With HSE06 + spin-orbit coupling, we obtain for SrAg$_2$GeS$_4$ (I222, orthorhombic) an undoped electrical conductivity over relaxation time at 900 K of 0.00052 ×10¹⁸ per Ω m s. Calculations on Tl2SnO3 (Pnma) with r2SCAN + spin-orbit coupling yield an undoped electrical conductivity over relaxation time at 900 K of 0.0018 ×10¹⁸ per Ω m s. Calculations on Li$_4$Ba$_3$Sb$_4$ (Immm, orthorhombic) with r2SCAN + spin-orbit coupling (remark: The undoped crystal's own electrons and holes change the coefficient by 10 μV/K or more up to 10²⁰ per cm³ at 300 K, up to 10²⁰ at 600 K and up to 10²⁰ at 900 K, and the second set's often at heavier doping and lower temperature too. Those values, of which some even have their sign reversed, hang on the overlap, and on giving electrons and holes the same relaxation time. r2SCAN can close a real gap. HSE06 gives these bands a gap of 0.02 eV) yield an undoped electrical conductivity over relaxation time at 300 K of 11 ×10¹⁸ per Ω m s, an undoped electrical conductivity over relaxation time at 600 K of 15 ×10¹⁸ per Ω m s and an undoped electrical conductivity over relaxation time at 900 K of 19 ×10¹⁸ per Ω m s. With HSE06 + spin-orbit coupling, we obtain for BaNi$_2$P$_4$ (Immm, orthorhombic) a ratio of a-axis electrical conductivity to relaxation time at 300 K without doping of 180 ×10¹⁸ per Ω m s, a ratio of a-axis electrical conductivity to relaxation time at 600 K without doping of 180 ×10¹⁸ per Ω m s, a ratio of a-axis electrical conductivity to relaxation time at 900 K without doping of 180 ×10¹⁸ per Ω m s, an undoped electrical conductivity over relaxation time along the b axis at 300 K of 390 ×10¹⁸ per Ω m s, an undoped electrical conductivity over relaxation time along the b axis at 600 K of 390 ×10¹⁸ per Ω m s and an undoped electrical conductivity over relaxation time along the b axis at 900 K of 380 ×10¹⁸ per Ω m s. Calculations on Ba$_2$TiSe$_2$S$_2$ (I4/mmm, tetragonal) with r2SCAN + spin-orbit coupling (remark: The undoped crystal's own electrons and holes change the coefficient by 10 μV/K or more up to 10²⁰ per cm³ at 300 K, up to 10²⁰ at 600 K and up to 10²¹ at 900 K, and the second set's often at heavier doping and lower temperature too. Those values, of which some even have their sign reversed, hang on the overlap, and on giving electrons and holes the same relaxation time. r2SCAN can close a real gap. HSE06 gives these bands a gap of 0.36 eV) yield a ratio of a-axis electrical conductivity to relaxation time at 300 K without doping of 2.9 ×10¹⁸ per Ω m s, a ratio of a-axis electrical conductivity to relaxation time at 600 K without doping of 6.9 ×10¹⁸ per Ω m s, a ratio of a-axis electrical conductivity to relaxation time at 900 K without doping of 12 ×10¹⁸ per Ω m s, an undoped electrical conductivity over relaxation time along the c axis at 300 K of 1.5 ×10¹⁸ per Ω m s, an undoped electrical conductivity over relaxation time along the c axis at 600 K of 2.7 ×10¹⁸ per Ω m s and an undoped electrical conductivity over relaxation time along the c axis at 900 K of 3.4 ×10¹⁸ per Ω m s. With r2SCAN + spin-orbit coupling, we obtain for RuAsP (Pmn21) (remark: The undoped crystal's own electrons and holes change the coefficient by 10 μV/K or more up to 10¹⁸ per cm³ at 600 K and up to 10¹⁹ at 900 K, and the second set's often at heavier doping and lower temperature too. Those values hang on the gap, and on giving electrons and holes the same relaxation time. r2SCAN usually makes a gap too narrow. HSE06 gives these bands a gap of 0.98 eV) an undoped electrical conductivity over relaxation time at 300 K of 3.3e-05 ×10¹⁸ per Ω m s, an undoped electrical conductivity over relaxation time at 600 K of 0.032 ×10¹⁸ per Ω m s and an undoped electrical conductivity over relaxation time at 900 K of 0.44 ×10¹⁸ per Ω m s. Calculations on LaYCu$_2$O$_2$Te$_2$ (P4mm, tetragonal) with HSE06 + spin-orbit coupling yield an undoped electrical conductivity over relaxation time at 900 K of 9e-05 ×10¹⁸ per Ω m s. With HSE06 + spin-orbit coupling, we obtain for Hf$_3$ZrS$_8$ (R$\bar{3}$m, rhombohedral) a ratio of a-axis electrical conductivity to relaxation time at 900 K without doping of 0.00050 ×10¹⁸ per Ω m s and an undoped electrical conductivity over relaxation time along the c axis at 900 K of 0.00044 ×10¹⁸ per Ω m s. Calculations on AgGaGeSe4 (I-4) with r2SCAN + spin-orbit coupling yield an undoped electrical conductivity over relaxation time at 900 K of 0.00043 ×10¹⁸ per Ω m s. With HSE06 + spin-orbit coupling, we obtain for HfTiSe$_4$ (P2/m, monoclinic) an undoped electrical conductivity over relaxation time at 300 K of 0.012 ×10¹⁸ per Ω m s, an undoped electrical conductivity over relaxation time at 600 K of 0.51 ×10¹⁸ per Ω m s and an undoped electrical conductivity over relaxation time at 900 K of 2.4 ×10¹⁸ per Ω m s. With HSE06 + spin-orbit coupling, we obtain for Sr$_5$Sb$_3$F (I4/mcm, tetragonal) an undoped electrical conductivity over relaxation time at 600 K of 0.00036 ×10¹⁸ per Ω m s and an undoped electrical conductivity over relaxation time at 900 K of 0.016 ×10¹⁸ per Ω m s. With r2SCAN + spin-orbit coupling, we obtain for ScPt$_2$Si (Cmcm, orthorhombic) (remark: The undoped crystal's own electrons and holes change the coefficient by 10 μV/K or more up to 10²¹ per cm³ at 300 K, up to 10²¹ at 600 K and up to 10²¹ at 900 K, and the second set's often at heavier doping and lower temperature too. Those values hang on the overlap, and on giving electrons and holes the same relaxation time) an undoped electrical conductivity over relaxation time along the c axis at 300 K of 140 ×10¹⁸ per Ω m s, an undoped electrical conductivity over relaxation time along the c axis at 600 K of 140 ×10¹⁸ per Ω m s and an undoped electrical conductivity over relaxation time along the c axis at 900 K of 150 ×10¹⁸ per Ω m s. With HSE06 + spin-orbit coupling, we obtain for SiTe$_2$ (I$\bar{4}$2d, tetragonal) a ratio of a-axis electrical conductivity to relaxation time at 900 K without doping of 0.0010 ×10¹⁸ per Ω m s and an undoped electrical conductivity over relaxation time along the c axis at 900 K of 0.0013 ×10¹⁸ per Ω m s. With r2SCAN + spin-orbit coupling, we obtain for HgSnS (P3m1, trigonal) (remark: The undoped crystal's own electrons and holes change the coefficient by 10 μV/K or more up to 10¹⁹ per cm³ at 600 K and up to 10¹⁹ at 900 K, and the second set's often at heavier doping and lower temperature too. Those values, of which some even have their sign reversed, hang on the gap, and on giving electrons and holes the same relaxation time. r2SCAN usually makes a gap too narrow. HSE06 gives these bands a gap of 0.62 eV) a ratio of a-axis electrical conductivity to relaxation time at 300 K without doping of 0.00081 ×10¹⁸ per Ω m s, a ratio of a-axis electrical conductivity to relaxation time at 600 K without doping of 0.14 ×10¹⁸ per Ω m s, a ratio of a-axis electrical conductivity to relaxation time at 900 K without doping of 0.96 ×10¹⁸ per Ω m s, an undoped electrical conductivity over relaxation time along the c axis at 300 K of 0.0022 ×10¹⁸ per Ω m s, an undoped electrical conductivity over relaxation time along the c axis at 600 K of 0.34 ×10¹⁸ per Ω m s and an undoped electrical conductivity over relaxation time along the c axis at 900 K of 2.3 ×10¹⁸ per Ω m s. Calculations on LuAgSi (P-62m) with HSE06 + spin-orbit coupling yield a ratio of a-axis electrical conductivity to relaxation time at 300 K without doping of 27 ×10¹⁸ per Ω m s, a ratio of a-axis electrical conductivity to relaxation time at 600 K without doping of 28 ×10¹⁸ per Ω m s, a ratio of a-axis electrical conductivity to relaxation time at 900 K without doping of 31 ×10¹⁸ per Ω m s, an undoped electrical conductivity over relaxation time along the c axis at 300 K of 80 ×10¹⁸ per Ω m s, an undoped electrical conductivity over relaxation time along the c axis at 600 K of 86 ×10¹⁸ per Ω m s and an undoped electrical conductivity over relaxation time along the c axis at 900 K of 94 ×10¹⁸ per Ω m s. Calculations on Ba$_2$PCl (R$\bar{3}$m, rhombohedral) with r2SCAN + spin-orbit coupling (remark: The undoped crystal's own electrons and holes change the coefficient by 10 μV/K or more up to 10¹⁸ per cm³ at 900 K, and the second set's often at heavier doping and lower temperature too. Those values hang on the gap, and on giving electrons and holes the same relaxation time. r2SCAN usually makes a gap too narrow. HSE06 gives these bands a gap of 1.81 eV) yield a ratio of a-axis electrical conductivity to relaxation time at 900 K without doping of 0.0078 ×10¹⁸ per Ω m s and an undoped electrical conductivity over relaxation time along the c axis at 900 K of 0.0077 ×10¹⁸ per Ω m s. With HSE06 + spin-orbit coupling, we obtain for W3MoTe2Se6 (P-6m2) an undoped electrical conductivity over relaxation time at 600 K of 0.00047 ×10¹⁸ per Ω m s and an undoped electrical conductivity over relaxation time at 900 K of 0.024 ×10¹⁸ per Ω m s. Calculations on Hf3PN6 (Cmc21) with r2SCAN + spin-orbit coupling (remark: The undoped crystal's own electrons and holes change the coefficient by 10 μV/K or more up to 10²¹ per cm³ at 300 K, up to 10²¹ at 600 K and up to 10²¹ at 900 K, and the second set's often at heavier doping and lower temperature too. Those values, of which some even have their sign reversed, hang on the overlap, and on giving electrons and holes the same relaxation time. r2SCAN can close a real gap. HSE06 gives these bands no gap) yield an undoped electrical conductivity over relaxation time along the c axis at 300 K of 390 ×10¹⁸ per Ω m s, an undoped electrical conductivity over relaxation time along the c axis at 600 K of 390 ×10¹⁸ per Ω m s and an undoped electrical conductivity over relaxation time along the c axis at 900 K of 390 ×10¹⁸ per Ω m s. With r2SCAN + spin-orbit coupling, we obtain for InSnSe$_3$ (P$\bar{1}$, triclinic) (remark: The undoped crystal's own electrons and holes change the coefficient by 10 μV/K or more up to 10²¹ per cm³ at 300 K, up to 10²¹ at 600 K and up to 10²¹ at 900 K, and the second set's often at heavier doping and lower temperature too. Those values, of which some even have their sign reversed, hang on the overlap, and on giving electrons and holes the same relaxation time. r2SCAN can close a real gap. HSE06 gives these bands no gap) an intrinsic σ/τ along the most conductive axis at 300 K of 230 ×10¹⁸ per Ω m s, an intrinsic σ/τ along the most conductive axis at 600 K of 220 ×10¹⁸ per Ω m s, an intrinsic σ/τ along the most conductive axis at 900 K of 220 ×10¹⁸ per Ω m s, an undoped σ/τ along the second-best conducting axis at 300 K of 42 ×10¹⁸ per Ω m s, an undoped σ/τ along the second-best conducting axis at 600 K of 41 ×10¹⁸ per Ω m s and an undoped σ/τ along the second-best conducting axis at 900 K of 40 ×10¹⁸ per Ω m s. Calculations on GeSe$_2$ (Ibam, orthorhombic) with r2SCAN + spin-orbit coupling (remark: The undoped crystal's own electrons and holes change the coefficient by 10 μV/K or more up to 10¹⁸ per cm³ at 900 K, and the second set's often at heavier doping and lower temperature too. Those values hang on the gap, and on giving electrons and holes the same relaxation time. r2SCAN usually makes a gap too narrow. HSE06 gives these bands a gap of 1.71 eV) yield a ratio of a-axis electrical conductivity to relaxation time at 600 K without doping of 7.8e-05 ×10¹⁸ per Ω m s, a ratio of a-axis electrical conductivity to relaxation time at 900 K without doping of 0.0064 ×10¹⁸ per Ω m s, an undoped electrical conductivity over relaxation time along the b axis at 600 K of 9.2e-05 ×10¹⁸ per Ω m s, an undoped electrical conductivity over relaxation time along the b axis at 900 K of 0.0072 ×10¹⁸ per Ω m s, an undoped electrical conductivity over relaxation time along the c axis at 600 K of 7.7e-05 ×10¹⁸ per Ω m s and an undoped electrical conductivity over relaxation time along the c axis at 900 K of 0.0064 ×10¹⁸ per Ω m s. Calculations on Ca$_4$Cu$_3$Zn$_2$P$_5$ (P6$_3$/mmc, hexagonal) with HSE06 + spin-orbit coupling yield an undoped electrical conductivity over relaxation time at 300 K of 4.3e-05 ×10¹⁸ per Ω m s, an undoped electrical conductivity over relaxation time at 600 K of 0.034 ×10¹⁸ per Ω m s and an undoped electrical conductivity over relaxation time at 900 K of 0.40 ×10¹⁸ per Ω m s. With HSE06 + spin-orbit coupling, we obtain for Ga$_3$AsSe$_3$ (Cm, monoclinic) an intrinsic σ/τ along the most conductive axis at 900 K of 0.0036 ×10¹⁸ per Ω m s, an undoped σ/τ along the second-best conducting axis at 900 K of 0.0024 ×10¹⁸ per Ω m s and a σ/τ (no doping, third principal direction, T = 900 K) of 0.0012 ×10¹⁸ per Ω m s. With r2SCAN + spin-orbit coupling, we obtain for Ge$_2$S$_3$ (Pnma, orthorhombic) (remark: The undoped crystal's own electrons and holes change the coefficient by 10 μV/K or more up to 10¹⁹ per cm³ at 600 K and up to 10¹⁹ at 900 K, and the second set's often at heavier doping and lower temperature too. Those values, of which some even have their sign reversed, hang on the gap, and on giving electrons and holes the same relaxation time. r2SCAN usually makes a gap too narrow. HSE06 gives these bands a gap of 0.99 eV) a ratio of a-axis electrical conductivity to relaxation time at 300 K without doping of 0.00012 ×10¹⁸ per Ω m s, a ratio of a-axis electrical conductivity to relaxation time at 600 K without doping of 0.059 ×10¹⁸ per Ω m s, a ratio of a-axis electrical conductivity to relaxation time at 900 K without doping of 0.54 ×10¹⁸ per Ω m s, an undoped electrical conductivity over relaxation time along the b axis at 300 K of 0.00012 ×10¹⁸ per Ω m s, an undoped electrical conductivity over relaxation time along the b axis at 600 K of 0.075 ×10¹⁸ per Ω m s and an undoped electrical conductivity over relaxation time along the b axis at 900 K of 0.79 ×10¹⁸ per Ω m s. With r2SCAN + spin-orbit coupling, we obtain for Na$_2$PdF$_4$ (P2$_1$/c, monoclinic) an undoped electrical conductivity over relaxation time at 900 K of 0.00069 ×10¹⁸ per Ω m s. With r2SCAN + spin-orbit coupling, we obtain for SrAgSF (P4/nmm) a ratio of a-axis electrical conductivity to relaxation time at 900 K without doping of 0.00029 ×10¹⁸ per Ω m s and an undoped electrical conductivity over relaxation time along the c axis at 900 K of 0.00014 ×10¹⁸ per Ω m s. With r2SCAN + spin-orbit coupling, we obtain for CaZn$_2$Sb$_2$ (P$\bar{3}$m1, trigonal) (remark: The undoped crystal's own electrons and holes change the coefficient by 10 μV/K or more up to 10¹⁹ per cm³ at 300 K, up to 10¹⁹ at 600 K and up to 10²⁰ at 900 K, and the second set's often at heavier doping and lower temperature too. Those values, of which some even have their sign reversed, hang on the overlap, and on giving electrons and holes the same relaxation time. r2SCAN can close a real gap. HSE06 gives these bands a gap of 0.27 eV) an undoped electrical conductivity over relaxation time at 300 K of 1.4 ×10¹⁸ per Ω m s, an undoped electrical conductivity over relaxation time at 600 K of 3.9 ×10¹⁸ per Ω m s and an undoped electrical conductivity over relaxation time at 900 K of 7.6 ×10¹⁸ per Ω m s. Calculations on Ge$_2$AsS$_2$ (C2/m, monoclinic) with HSE06 + spin-orbit coupling yield an undoped electrical conductivity over relaxation time at 300 K of 140 ×10¹⁸ per Ω m s, an undoped electrical conductivity over relaxation time at 600 K of 130 ×10¹⁸ per Ω m s and an undoped electrical conductivity over relaxation time at 900 K of 130 ×10¹⁸ per Ω m s. With r2SCAN + spin-orbit coupling, we obtain for Zn$_2$GeSiAs$_4$ (I$\bar{4}$2m, tetragonal) (remark: The undoped crystal's own electrons and holes change the coefficient by 10 μV/K or more up to 10¹⁹ per cm³ at 300 K, up to 10²⁰ at 600 K and up to 10²⁰ at 900 K, and the second set's often at heavier doping and lower temperature too. Those values, of which some even have their sign reversed, hang on the overlap, and on giving electrons and holes the same relaxation time. r2SCAN can close a real gap. HSE06 gives these bands a gap of 0.35 eV) an undoped electrical conductivity over relaxation time at 300 K of 1.0 ×10¹⁸ per Ω m s, an undoped electrical conductivity over relaxation time at 600 K of 3.2 ×10¹⁸ per Ω m s and an undoped electrical conductivity over relaxation time at 900 K of 6.4 ×10¹⁸ per Ω m s. With r2SCAN + spin-orbit coupling, we obtain for BaSrGaGeN (P2$_1$/m, monoclinic) (remark: The undoped crystal's own electrons and holes change the coefficient by 10 μV/K or more up to 10¹⁹ per cm³ at 300 K, up to 10²⁰ at 600 K and up to 10²⁰ at 900 K, and the second set's often at heavier doping and lower temperature too. Those values hang on the gap, and on giving electrons and holes the same relaxation time. r2SCAN usually makes a gap too narrow. HSE06 gives these bands a gap of 0.37 eV) a σ/τ (no doping, third principal direction, T = 300 K) of 0.10 ×10¹⁸ per Ω m s, a σ/τ (no doping, third principal direction, T = 600 K) of 0.74 ×10¹⁸ per Ω m s and a σ/τ (no doping, third principal direction, T = 900 K) of 1.8 ×10¹⁸ per Ω m s. With HSE06 + spin-orbit coupling, we obtain for BaSr2CaSb2O (I4mm) an undoped electrical conductivity over relaxation time at 600 K of 1.7e-05 ×10¹⁸ per Ω m s and an undoped electrical conductivity over relaxation time at 900 K of 0.0019 ×10¹⁸ per Ω m s. With r2SCAN + spin-orbit coupling, we obtain for Bi$_3$ScO$_7$ (C222$_1$, orthorhombic) (remark: The undoped crystal's own electrons and holes change the coefficient by 10 μV/K or more up to 10²⁰ per cm³ at 300 K, up to 10²¹ at 600 K and up to 10²¹ at 900 K, and the second set's often at heavier doping and lower temperature too. Those values, of which some even have their sign reversed, hang on the overlap, and on giving electrons and holes the same relaxation time. r2SCAN can close a real gap. HSE06 gives these bands a gap of 0.12 eV) a ratio of a-axis electrical conductivity to relaxation time at 300 K without doping of 12 ×10¹⁸ per Ω m s, a ratio of a-axis electrical conductivity to relaxation time at 600 K without doping of 20 ×10¹⁸ per Ω m s, a ratio of a-axis electrical conductivity to relaxation time at 900 K without doping of 29 ×10¹⁸ per Ω m s, an undoped electrical conductivity over relaxation time along the b axis at 300 K of 3.8 ×10¹⁸ per Ω m s, an undoped electrical conductivity over relaxation time along the b axis at 600 K of 6.2 ×10¹⁸ per Ω m s and an undoped electrical conductivity over relaxation time along the b axis at 900 K of 8.4 ×10¹⁸ per Ω m s. Calculations on chalcopyrite ZnSiAs2 (I-42d) with r2SCAN + spin-orbit coupling yield an undoped electrical conductivity over relaxation time at 900 K of 0.0018 ×10¹⁸ per Ω m s.